{"formula": "Sn5Se4Te", "sg": "I4/mmm, No. 139", "xc": "MACE-MPA-0 (machine-learned potential)", "unit cell volume [Å³]": 573.5, "number of formula units Z": 2}
{"formula": "FeS", "sg": "P-6m2", "xc": "r²SCAN", "remark": "not the ground state; doubtful", "unit cell volume (Z = 1) [Å³]": 30.45}
{"formula": "hollandite RbRu4O8", "xc": "GGA-PBEsol", "unit cell volume [Å³]": 306.2, "number of atoms in the cell": 26, "volume per atom [Å³]": 11.78}
{"formula": "NbW", "sg": "Pm-3m", "xc": "r²SCAN", "unit cell volume (2 atoms) [Å³]": 33.65}
{"formula": "hcp cadmium", "xc": "PET-MAD-S 1.6 (machine-learned potential)", "remark": "doubtful: it relaxed to a cell whose proportions differ from the given one's by over 8%", "unit cell volume [Å³]": 44.54, "number of atoms in the cell": 2, "volume per atom [Å³]": 22.27}
{"formula": "SrPr2Sc2O7", "sg": "I4/mmm, No. 139", "xc": "MACE-MPA-0 (machine-learned potential)", "unit cell volume (24 atoms) [Å³]": 343.9}
{"formula": "Mg3Cu3As4", "sg": "P-43m, No. 215", "xc": "GGA-PBE", "unit cell volume [Å³]": 204.0, "number of formula units Z": 1, "volume per atom [Å³]": 20.40}
{"formula": "palladium silicide", "sg": "Pnma, No. 62", "xc": "SevenNet-0 (machine-learned potential)", "unit cell volume (Z = 4) [Å³]": 174.7}
{"formula": "LaFeO3", "sg": "Pm-3m", "xc": "SevenNet-0 (machine-learned potential)", "unit cell volume [Å³]": 61.89, "number of atoms in the cell": 5}
{"formula": "sillenite-type Bi12GeO20", "xc": "vdW-DF2", "unit cell volume [Å³]": 1173, "number of atoms in the cell": 66}
{"formula": "LaPtGa3", "sg": "I4mm", "xc": "r²SCAN", "unit cell volume (Z = 2) [Å³]": 200.5}
{"formula": "Gd2Cu2In", "sg": "P4/mbm, No. 127", "xc": "GGA-PBEsol", "unit cell volume [Å³]": 208.1, "number of formula units Z": 2, "volume per atom [Å³]": 20.81}
{"formula": "Ca2SiSe4", "sg": "Cmmm, No. 65", "xc": "mBEEF", "unit cell volume (14 atoms) [Å³]": 386.7}
{"formula": "PdNi2In", "sg": "P4/mmm, No. 123", "xc": "GGA-PBEsol", "unit cell volume [Å³]": 54.46, "number of atoms in the cell": 4}
{"formula": "indium sulfide", "sg": "Cc, No. 9", "xc": "HSE06", "unit cell volume (20 atoms) [Å³]": 535.5}
{"formula": "Fe5Co2Pt2Ni", "sg": "P4mm, No. 99", "xc": "GGA-PBEsol", "unit cell volume (Z = 1) [Å³]": 119.7}
{"formula": "ZrTi3Si2Ge2", "sg": "Pm, No. 6", "xc": "revPBE", "unit cell volume (8 atoms) [Å³]": 133.5}
{"formula": "Ni2AgCu5", "sg": "Pmm2", "xc": "r²SCAN", "unit cell volume [Å³]": 95.09, "number of formula units Z": 1}
{"formula": "Pt3ZnGa2", "sg": "P4/mmm, No. 123", "xc": "r²SCAN", "unit cell volume (6 atoms) [Å³]": 87.68}
{"formula": "Sr3SnS", "sg": "Pm-3m, No. 221", "xc": "PET-MAD-S 1.6 (machine-learned potential)", "unit cell volume [Å³]": 181.6, "number of formula units Z": 1}
{"formula": "RuMn", "sg": "R-3m, No. 166", "xc": "PET-OMat-S (machine-learned potential)", "remark": "not the ground state", "unit cell volume (hexagonal axes, Z = 6) [Å³]": 150.3}
{"formula": "bcc palladium", "xc": "PET-MAD-S 1.6 (machine-learned potential)", "unit cell volume [Å³]": 30.10, "number of atoms in the cell": 2}
{"formula": "defect stannite cadmium indium telluride", "xc": "GGA-PBEsol", "unit cell volume [Å³]": 480.7, "number of atoms in the cell": 14}
{"formula": "NaMn(CO3)2", "sg": "P-1, No. 2", "xc": "r2SCAN+U", "unit cell volume (Z = 1) [Å³]": 104.3}
{"formula": "MnGe3Te4", "sg": "Cmmm, No. 65", "xc": "GGA-PBE", "unit cell volume [Å³]": 422.7, "number of formula units Z": 2}
{"formula": "Ge2ZnO3", "sg": "C2/m", "xc": "r²SCAN", "unit cell volume (24 atoms) [Å³]": 327.2}
{"formula": "Heusler Co2FeGe", "sg": "Fm-3m", "xc": "r²SCAN", "unit cell volume [Å³]": 185.4, "number of formula units Z": 4}
{"formula": "CaCu5", "sg": "P6/mmm, No. 191", "xc": "r²SCAN", "unit cell volume [Å³]": 88.44, "number of atoms in the cell": 6}
{"formula": "Ti3MoC4", "sg": "R-3m, No. 166", "xc": "r²SCAN", "unit cell volume (hexagonal axes) [Å³]": 485.3, "number of formula units Z": 6, "volume per atom [Å³]": 10.11}
{"formula": "Co2NiZnN", "sg": "P4/mmm", "xc": "r²SCAN", "unit cell volume (5 atoms) [Å³]": 52.00}
{"formula": "Rh2ZnB", "sg": "P2_1/m, No. 11", "xc": "r²SCAN", "unit cell volume [Å³]": 94.55, "number of atoms in the cell": 8}
{"formula": "SrNiGe2", "sg": "Cmmm, No. 65", "xc": "MACE-MPA-0 (machine-learned potential)", "unit cell volume (Z = 4) [Å³]": 325.8}